First-principles data

orthorhombic Tl2VO3 (Pnma, #62) by HSE → free path beyond which half of the heat is carried at 300 K by the Boltzmann equation in HSE06 1.9 nm, share of the heat-carrying phonons' scattering that is by four-phonon collisions at 300 K by the Boltzmann equation in HSE06 22.3 %